Simulation summary

r²SCAN+U run on hexagonal Ba₃Mn₂ZrO₉ (P6₃/mmc) finished: size of the Zr NMR quadrupolar coupling C_Q = 7.40 MHz, highest nuclear quadrupole resonance frequency of zirconium = 2.22 MHz